DFT results

r²SCAN run on CrPtSb in F-43m, #216 finished: volume of the conventional unit cell = 239.5 Å³, number of formula units Z = 4
PET-MAD-S 1.6 (machine-learned potential) run on In6NSbP2As2 in Cm finished: volume of the conventional unit cell (Z = 2) = 623.0 Å³